{"compound": "rhombohedral CS3Zn", "space_group": "R-3c, no. 167", "method": "RPBE", "calculated lowest direct bandgap [eV]": 1.183}
{"compound": "Al2S3", "space_group": "R-3c", "method": "rSCAN", "calculated bandgap energy [eV]": 2.9, "measured": "Al2S3 (α, P61): band gap 4.1 eV (300 K)"}
{"compound": "tetragonal Cl6CuNiTl2", "space_group": "I4/mmm, no. 139", "method": "r²SCAN+U", "total magnetic moment per atom [μB/atom]": 0.0}
{"compound": "tetragonal GeLaPd", "space_group": "I4_1md, no. 109", "method": "DFT-PBEsol", "logarithmic average phonon frequency ω_log [meV]": 9.8, "λL (clean limit) [nm]": 87, "clean-limit coherence length [nm]": 93, "relative spread of the superconducting gap Δk across the Fermi surface [%]": 43, "electron–phonon coupling constant times mean square phonon energy [meV²]": 97}